{"formula": "ordered Cd0.25Zn0.75Se", "sg": "P-4m2", "case": "Se on the Cd site", "xc": "DD-RSH-CAM", "(-/2-) double acceptor level above the valence band [eV]": 2.10, "(-/2-) double acceptor level below the conduction band [eV]": 0.60}
{"formula": "GeSiTe3", "sg": "P-31m", "case": "(0001) slab, terminated by 3 Te over Si", "xc": "r2SCAN+rVV10", "vacuum work function [eV]": 5.1}
{"formula": "CsIrV2O8", "sg": "P-3", "xc": "r2SCAN", "magnetic moment [Bohr magnetons per atom]": 0.2}
{"formula": "Y2IrTe", "sg": "R-3m", "xc": "r2SCAN+rVV10", "minimum Y–Ir interatomic distance [Å]": 2.80, "minimum Y–Te interatomic distance [Å]": 3.16}
{"formula": "Hg2MgSSe2", "sg": "P3m1", "xc": "r2SCAN", "lowest zone-center optical phonon frequency (negative if imaginary) [cm⁻¹]": 16.90}
{"formula": "BiBr3", "sg": "P2_1/c", "case": "-0.5% uniaxial strain along [010]", "xc": "PBE0@PBE", "theoretical direct gap Eg,dir [eV]": 4.129}
{"formula": "ScAlO3", "sg": "R-3c", "xc": "PBEsol", "remark": "without LO-TO splitting", "top zone-centre optical mode [cm⁻¹]": 749}
{"formula": "CoPt3O6", "sg": "Cmmm", "case": "at 600 K", "xc": "r2SCAN+U", "ω at 50% κph accumulation [cm⁻¹]": 75, "ω at 90% κph accumulation [cm⁻¹]": 206}